We ran r2SCAN meta-GGA on Cu6GaO8 [Fm-3m] and found that its unit cell volume is 732.0 Å³ and its number of atoms in the cell is 60.

We ran r2SCAN meta-GGA on AlF3 [Cmcm] and found that its unit-cell volume (Z = 12) is 585.6 Å³ and its volume per atom is 12.20 Å³.

When Al2AsSbO8 [Cmmm] is calculated with r2SCAN+rVV10, the volume of the conventional unit cell is 227.9 Å³ and the number of atoms in the cell is 24.

We ran DFT (PBEsol) on MgReN2 [P6_3/mmc] and found that its volume of the unit cell (Z = 2) is 77.75 Å³.

We ran CHGNet 0.3.0 (machine-learned potential) on ZrSi3O8 [P3] and found that its unit-cell volume (12 atoms) is 226.7 Å³.

When Ti2Co5Cu [I4/mmm] is calculated with EAM (force field), the unit cell volume is 202.9 Å³ and the number of atoms in the cell is 16.

We ran PET-OMat-S (machine-learned potential) on PdNi3GeSi3 [R3] and found that its volume of the conventional unit cell (hexagonal axes, Z = 3) is 304.4 Å³ and its volume per atom is 12.68 Å³.

We ran r2SCAN meta-GGA on AgAl3As2Te2 [P-4m2] and found that its volume of the unit cell is 212.7 Å³ and its number of atoms in the cell is 8.

When BaFe2O4 [Pc] is calculated with r2SCAN+U, the volume of the unit cell is 246.3 Å³ and the number of formula units Z is 2.

When ZrPt5Zn4 [P4/mmm] is calculated with PET-OMAD-S (machine-learned potential), the volume of the unit cell is 146.4 Å³ and the number of formula units Z is 1.

We ran DFT-LDA on zinc-blende GaSb [F-43m] and found that its cell volume V is 222.2 Å³ and its number of formula units Z is 4.

When Li4BeAl6SiO8N4 [Pmn21] is calculated with r2SCAN+rVV10, the conventional cell volume is 463.2 Å³ and the number of formula units Z is 2.